Simulation summary

1. Si2N2O in Cmc21, N on O's site next to N on O's site: HSE06 transition level ε(2+/1+) measured from the VBM 0.24 eV, transition level ε(2+/1+) measured down from the CBM 6.37 eV, transition level ε(1+/0) measured from the VBM 1.80 eV, donor ionization energy (1+/0) 4.81 eV, transition level ε(0/2−) measured from the VBM 2.72 eV, transition level ε(0/2−) measured down from the CBM 3.89 eV
2. Lu3ScO6 in R-3, interstitial Sc: r2SCAN with HSE06 band edges transition level ε(3+/2+) measured from the VBM 3.92 eV, transition level ε(3+/2+) measured down from the CBM 2.03 eV, transition level ε(2+/1+) measured from the VBM 4.38 eV, transition level ε(2+/1+) measured down from the CBM 1.58 eV, transition level ε(1+/0) measured from the VBM 5.36 eV, donor ionization energy (1+/0) 0.59 eV
3. CsOH·3H2O in P21/c, H vacancy, site 4e at 0.35 0.66 0.41: HSE06 transition level ε(3+/2+) measured from the VBM 0.88 eV, transition level ε(3+/2+) measured down from the CBM 5.63 eV, transition level ε(2+/1+) measured from the VBM 2.01 eV, transition level ε(2+/1+) measured down from the CBM 4.50 eV, transition level ε(1+/1−) measured from the VBM 2.40 eV, transition level ε(1+/1−) measured down from the CBM 4.11 eV
4. CaTe2O5 in P21/c, no. 14, nickel on the tellurium site, site 4e at 0.35 0.14 0.49: HSE06 transition level ε(2+/1+) measured from the VBM 0.12 eV, transition level ε(2+/1+) measured down from the CBM 4.60 eV, transition level ε(1+/1−) measured from the VBM 1.53 eV, transition level ε(1+/1−) measured down from the CBM 3.18 eV, transition level ε(1−/2−) measured from the VBM 1.89 eV, transition level ε(1−/2−) measured down from the CBM 2.82 eV
5. BiBaSe2F in P4/nmm, no. 129, fluorine monovacancy: DD-RSH-CAM (remark: By its imaginary polar vibration the perfect crystal would distort at 0 K, and these numbers are for the undistorted form) transition level ε(1+/0) measured from the VBM 0.99 eV, donor ionization energy (1+/0) 0.00 eV
6. wurtzite ZnO in P63mc, F on O's site next to Si on Zn's site: HSE06 (remark: F_O–Si_Zn(+1) has rearranged away from the named sites; at or just beyond a band edge in HSE06) transition level ε(3+/1+) measured from the VBM 2.63 eV, transition level ε(3+/1+) measured down from the CBM -0.10 eV
7. baddeleyite-type HfO2, molybdenum interstitial defect: DD-RSH-CAM (remark: further charges may be stable) transition level ε(3+/2+) measured from the VBM 3.48 eV, transition level ε(3+/2+) measured down from the CBM 3.39 eV, transition level ε(2+/1+) measured from the VBM 4.10 eV, transition level ε(2+/1+) measured down from the CBM 2.77 eV, transition level ε(1+/0) measured from the VBM 5.19 eV, donor ionization energy (1+/0) 1.68 eV
8. InSbSe in Pm, Se vacancy, site 1b at 0.08 0.5 0.81: DD-RSH-CAM (remark: further charges may be stable) transition level ε(2+/0) measured from the VBM 0.00 eV, transition level ε(2+/0) measured down from the CBM 1.60 eV, acceptor ionization energy (0/1−) 1.44 eV, transition level ε(0/1−) measured down from the CBM 0.16 eV
9. beta-Si3N4, aluminum on the silicon site paired with a nitrogen monovacancy: PBE0 transition level ε(2+/0) measured from the VBM 1.34 eV, acceptor ionization energy (0/1−) 3.96 eV, transition level ε(1−/2−) measured from the VBM 4.31 eV
10. rhombohedral BaTiO3 in R3m, interstitial Fe: DD-RSH-CAM (remark: further charges may be stable) transition level ε(4+/3+) measured from the VBM 0.95 eV, transition level ε(4+/3+) measured down from the CBM 4.27 eV, transition level ε(2+/1+) measured from the VBM 3.66 eV, transition level ε(2+/1+) measured down from the CBM 1.56 eV
11. zirconium platinum gallium antimonide (Zr2Pt2GaSb) in I-42d, no. 122, carbon on the antimony site: r2SCAN with HSE06 band edges acceptor ionization energy (0/1−) 0.04 eV, transition level ε(0/1−) measured down from the CBM 1.36 eV
12. copper mercury oxide (Cu2HgO4) in I41/a, no. 88, lithium on the mercury site: HSE06 transition level ε(1+/1−) measured from the VBM 0.40 eV, transition level ε(1+/1−) measured down from the CBM 1.21 eV
13. SrBe2N2 in I4/mcm, Be vacancy: HSE06 transition level ε(4+/3+) measured from the VBM 0.07 eV, transition level ε(4+/3+) measured down from the CBM 3.00 eV, acceptor ionization energy (0/1−) 1.26 eV, transition level ε(0/1−) measured down from the CBM 1.81 eV, transition level ε(1−/2−) measured from the VBM 1.65 eV, transition level ε(1−/2−) measured down from the CBM 1.41 eV
14. Zn4TeSe3 in P-43m, N on Se's site: r2SCAN+rVV10 with HSE06 band edges acceptor ionization energy (0/1−) 0.10 eV, transition level ε(0/1−) measured down from the CBM 2.03 eV
15. Cd4OS3 in Pmn21, F on S's site, site 4b at 0.25 0.33 0.11: HSE06 transition level ε(1+/0) measured from the VBM 1.75 eV, donor ionization energy (1+/0) 0.02 eV
16. NbO2 in P21/c, F on O's site, site 4e at 0.4 0.2 0.61: r2SCAN with HSE06 band edges (remark: further charges may be stable) transition level ε(1+/0) measured from the VBM 1.17 eV, donor ionization energy (1+/0) 0.01 eV